OFR2 gives Al3CaPt in Fmm2 a unit-cell volume (20 atoms) of 387.3 Å³.
DFT (LDA) gives ScPd2Mg2 in P-3m1 a unit-cell volume of 92.36 Å³, a number of formula units Z of 1 and a volume per atom of 18.47 Å³.